First-principles data

DFT (r2SCAN) predicts that GaCoSr2N (space group #123) has a cell volume per atom of 21.7 Å^3/atom.
r2SCAN+rVV10 with HSE06 band edges predicts that Tb on Cd's site in Cd4TeSe3 (space group Pmm2) (site 1b at 0 0.5 0.04) (remark: 4f levels left out) has a (+1/0) defect level above the top of the valence band of 1.27 eV and a (+1/0) defect level below the bottom of the conduction band of 0.01 eV.
r2SCAN+U predicts that ZnMn2O4 (space group I41/amd) has a VB1–VB2 splitting in the spin channel of the VBM of 0.12 eV.
EAM (force field) gives Cu2Pd3 (space group #166) a G_Hill of 42.11 GPa, a Young's modulus (Voigt–Reuss–Hill average) of 116.5 GPa, an elastic stiffness coefficient c11 of 241.6 GPa, an elastic stiffness coefficient c12 of 137.9 GPa, an elastic stiffness coefficient c13 of 122.0 GPa and an elastic stiffness coefficient c33 of 252.5 GPa.
r2SCAN with hybrid band edges predicts that the interface between a-Al0.9P0.1O1.6 and GaN (remark: a learned potential made the glass; this method failed a lab check: barrier for electrons) has an electron barrier from GaN into Al0.9P0.1O1.6 of 2.93 eV.
DFT (r2SCAN) predicts that Cu4MgY (space group #216) has a real permittivity ε′ at 633 nm of -12 and an imaginary dielectric function ε2(633 nm) of 14.
r2SCAN+rVV10 predicts that C32H28Co3N6O10 (space group #2) has an elastic modulus c45 of 1.5 GPa, an elastic modulus c46 of 1.0 GPa and an elastic modulus c56 of 1.6 GPa.
DFT (r2SCAN) gives CdAg7 (space group #69) an electronic DOS in a window of about ±0.2 eV centered on the Fermi energy of 0.258 states/eV per atom, a G_Hill of 27.98 GPa, a Young's modulus (Voigt–Reuss–Hill average) of 76.75 GPa, a Poisson's ratio (Voigt–Reuss–Hill average) of 0.371, a speed of sound (longitudinal, polycrystalline) of 3.657 km/s and a transverse sound velocity vt of the polycrystalline aggregate of 1.654 km/s.
r2SCAN+U gives VC2O6 (space group #14) (at 300 kelvin) a κL,a of 4.9 W m-1 K-1, a phonon thermal conductivity along b of 1.8 W m-1 K-1 and a lattice thermal conductivity along [001] of 4.0 W m-1 K-1.
r2SCAN+rVV10 predicts that P-6m2 WN(0001) on Pnma BaI2(001) has a minimum distance across the interface d_min of 2.83 Å and an interface dipole (ID) of 2.25 eV.
DFT (r2SCAN) gives LaSeF (space group #194) a B/G of 1.89, a P-wave velocity VP of 4.85 km/s, a speed of sound (transverse waves) of 2.70 km/s, an average sound velocity of 3.01 km/s, a characteristic Debye temperature Θ of 323 K and an amorphous limit of the lattice thermal conductivity of 0.74 W m-1 K-1.
DFT (r2SCAN) gives PtCuF6 (space group #2) (at 300 kelvin) a cubic anharmonicity of the forces at classical thermal amplitudes as a percentage of the harmonic term of 18, a percentage contribution of four-phonon processes to the scattering of heat-carrying phonons of 9 and a wave-like tunneling share of κL in percent of 13.
HSE06 + spin-orbit coupling gives hole carriers in BeCd3Te4 (space group #121) a thermopower at 600 K for a doping level of 1e+18 cm⁻³ of 560 μV K⁻¹, a thermopower at 600 K for a doping level of 1e+19 cm⁻³ of 364 μV K⁻¹, a thermopower at 600 K for a doping level of 1e+20 cm⁻³ of 182 μV K⁻¹ and a thermopower at 600 K for a doping level of 1e+21 cm⁻³ of 61 μV K⁻¹.
SevenNet-l3i5+D3(BJ) (machine-learned potential) predicts that an isolated sheet of GaInSe2 (space group #44) (2 layers thick) has a cleavage energy of 0.29 J m-2.
r2SCAN+rVV10 with HSE06 band edges predicts that the Sn(101)–single-layer SnS2 interface (remark: this method failed a lab check: a barrier's change between two contacts, against spectra) has a φBn of 0.199 eV and a φBp of 2.265 eV.
DFT-PBEsol predicts that TiTa2Si2C5 (space group #156) (remark: without LO-TO splitting) has an ω_max(Γ) of 760 cm^-1.
r2SCAN+rVV10 gives C13H11NO (space group #2) an abs(CQ) for N of 3.59 MHz and a highest NQR transition frequency for N of 2.92 MHz.
DFT (r2SCAN) predicts that MgSnAs2O8 (space group #12) (at 300 kelvin) has a phonon frequency at which cumulative κ_lat reaches 50% of the total of 70 cm^-1 and a phonon frequency at which cumulative κ_lat reaches 90% of the total of 208 cm^-1.
hybrid DFT (HSE06) predicts that the (100) surface plane of BiSrLi (space group #62) (4.0 Å thick layer) (remark: doubtful: the cells may differ in a second way, such as a distortion that only some of them made, so their differences needn't come from the stated change) has a computed energy band gap of 1.22 eV.
DFT-PBEsol gives PbHgMg4Se4Te2 (space group #8) a computed energy band gap of 0.96 eV.
HSE06 + spin-orbit coupling predicts that Hg0.0625Mg0.9375S0.6875Se0.25Te0.0625/InP on InP(110) has a hole barrier from Hg0.0625Mg0.9375S0.6875Se0.25Te0.0625 into InP of -1.07 eV, a computed energy gap of Hg0.0625Mg0.9375S0.6875Se0.25Te0.0625 of 2.88 eV and a computed energy gap of InP of 1.38 eV.
hybrid DFT (HSE06) gives MoInNa2F8 (space group #65) a maximum absolute local magnetic moment on Mo (atomic-sphere integration) of 1.70 Bohr magnetons.
DFT (r2SCAN) gives Cu2PdMg3Y3 (space group #189) a ρ(300 K) of 49.0 μΩ·cm.
r2SCAN+U predicts that MoTaCa2O6 (space group #14) has a distance between the nearest tantalum and oxygen atoms of 1.98 Å, a distance between the nearest molybdenum and oxygen atoms of 2.12 Å and a distance between the nearest calcium and oxygen atoms of 2.32 Å.